{"formula": "Cs3ScSi2O6F2", "sg": "P-3m1", "xc": "r2SCAN", "electronic dielectric constant": 2.86, "lowest zone-center optical phonon frequency [cm⁻¹]": 51, "max. Gamma-point phonon frequency (incl. LO/TO splitting) [cm⁻¹]": 1050}
{"formula": "C2H3InO5", "sg": "I-42d", "xc": "HSE06", "electronic dielectric constant": 2.56, "index of refraction": 1.60, "optical birefringence": 0.036, "sub-bandgap reflectance": 0.053, "electronic part of the polarisability (α_el) [Å³ per formula unit]": 9.51}
{"formula": "rhombohedral Mg2ScSbO6", "sg": "#146", "xc": "r2SCAN", "electronic dielectric constant": 3.68, "ionic contribution to the dielectric constant": 8.49, "index of refraction": 1.92, "optical birefringence": 0.013, "sub-bandgap reflectance": 0.099, "electronic part of the polarisability (α_el) [Å³ per formula unit]": 12.4}
{"formula": "tetragonal Ba2HfTiO6", "sg": "#99", "xc": "HSE06", "electronic dielectric constant": 4.46, "index of refraction": 2.11, "optical birefringence": 0.048, "sub-bandgap reflectance": 0.128, "electronic part of the polarisability (α_el) [Å³ per formula unit]": 17.6}
{"formula": "triclinic C16H20CoO10", "sg": "#2", "xc": "r2SCAN+rVV10 and HSE06", "electronic dielectric constant": 2.83, "ionic contribution to the dielectric constant": 1.60, "index of refraction": 1.68, "optical birefringence": 0.376, "sub-bandgap reflectance": 0.065, "electronic part of the polarisability (α_el) [Å³ per formula unit]": 35.9}
{"formula": "hexagonal Na3As", "sg": "#194", "xc": "r2SCAN", "electronic dielectric constant": 7.25, "ionic contribution to the dielectric constant": 5.74, "index of refraction": 2.69, "optical birefringence": 0.014, "sub-bandgap reflectance": 0.210, "electronic part of the polarisability (α_el) [Å³ per formula unit]": 15.9}
{"formula": "monoclinic In3SbS6", "sg": "#11", "xc": "HSE06", "electronic dielectric constant": 7.96, "index of refraction": 2.82, "optical birefringence": 0.462, "sub-bandgap reflectance": 0.227, "electronic part of the polarisability (α_el) [Å³ per formula unit]": 38.3}
{"formula": "triclinic Na2Mg(SO3)2·2H2O", "sg": "#2", "xc": "HSE06", "electronic dielectric constant": 2.35, "index of refraction": 1.53, "optical birefringence": 0.101, "sub-bandgap reflectance": 0.044, "electronic part of the polarisability (α_el) [Å³ per formula unit]": 14.0}